According to r²SCAN, monoclinic Sc4CuAl (space group No. 8) has a unit cell volume of 252.6 Å³, a number of atoms in the cell of 12 and a volume per atom of 21.05 Å³.

At the HSE06 level, tetragonal Cd4ZnS5 (space group No. 119) shows a unit cell volume of 486.0 Å³ and a number of formula units Z of 2.